## TiTa2Nb3 (C2/m)
DFT (r2SCAN) results
D(E_F): 1.49 per eV per atom